Ca₃SrO₄ [Cmmm] by rigid-ion Morse (force field) -> V/N 14 Å³ per atom
YAgTe₂ [P4̄2₁m], point defect Sr_Ag, in the growth that favours it most by r2SCAN+rVV10 with HSE06 band edges -> formation energy with the Fermi level at midgap 1.78 eV